Computed values

## Mn3InN in Pm-3m
PET-OMat-S (machine-learned potential) results
unit cell volume: 61.73 Å³
number of formula units Z: 1

## MgMn2O3 in C2/m, No. 12
HSE06 results
cell volume V: 124.2 Å³
number of formula units Z: 2

## Cs4Te3O9 in C2
HSE06 results
unit cell volume (32 atoms): 899.2 Å³

## La4NiMn3O12 in P-1
r2SCAN+U results
cell volume: 476.8 Å³
number of formula units Z: 2

## Na3InO3 in C2/m
PBE results
conventional cell volume: 450.0 Å³
number of formula units Z: 4
volume per atom: 16.07 Å³

## Cs2HgS2 in Pbam, No. 55
PET-MAD-S 1.6+D3(BJ) (machine-learned potential) results
cell volume: 364.1 Å³
number of formula units Z: 2
volume per atom: 36.41 Å³

## Cs3RbOI2 in Immm
r2SCAN results
unit-cell volume (14 atoms): 639.9 Å³

## CsSrF3 in Fd-3m, No. 227
r2SCAN results
unit cell volume: 1898 Å³
number of atoms in the cell: 80

## KAgInCl6 in C2, No. 5
r2SCAN results
cell volume V (Z = 2): 527.0 Å³
volume per atom: 29.28 Å³

## CsIrSe2 in R-3m, No. 166
SevenNet-l3i5 (machine-learned potential) results
conventional cell volume (hexagonal axes): 316.2 Å³
number of atoms in the cell: 12

## Dy3FeAlS7 in P63, No. 173
PBE results
unit-cell volume (Z = 2): 480.0 Å³
volume per atom: 20.00 Å³

## Cd5PbSSe5 in R3, No. 146
PBEsol results
cell volume (hexagonal axes, 36 atoms): 1044 Å³

## Ag4HClBr2 in P2/m
r2SCAN results
cell volume V (Z = 1): 158.4 Å³

## Rh2Se3 in Pbcn, No. 60
r2SCAN+rVV10 results
volume of the conventional unit cell (20 atoms): 362.6 Å³
volume per atom: 18.13 Å³

## PaU2B3N3 in Cmcm, No. 63
r2SCAN results
unit cell volume: 431.6 Å³
number of atoms in the cell: 36

## Ba2SnZrO6 in P4/mmm, No. 123
SevenNet-l3i5 (machine-learned potential) results
cell volume V (Z = 1): 150.2 Å³

## Sc3Zn2Ga in P-3m1, No. 164
PET-OMat-S (machine-learned potential) results
cell volume (Z = 1): 113.1 Å³

## BeCd3Te4 in I-42m, No. 121
PBEsol results
volume of the unit cell (16 atoms): 489.4 Å³

## D022 VNi3
optB86b-vdW results
conventional cell volume (Z = 2): 87.76 Å³

## Au2TeS in Cmc21
PET-OMAD-S (machine-learned potential) results
unit cell volume: 380.8 Å³
number of formula units Z: 4
volume per atom: 23.80 Å³

## CrTaNbO6 in P42nm
r2SCAN+U results
unit cell volume (Z = 2): 201.6 Å³
volume per atom: 11.20 Å³

## AuGaS2 in I-42m, No. 121
r2SCAN+D3(BJ) results
volume of the unit cell: 371.3 Å³
number of formula units Z: 4

## SiGe3N4O2 in P1, No. 1
PBE results
volume of the unit cell (10 atoms): 136.9 Å³
volume per atom: 13.69 Å³

## CaYCuSe3 in Cmcm
r2SCAN results
unit cell volume (Z = 4): 558.7 Å³
volume per atom: 23.28 Å³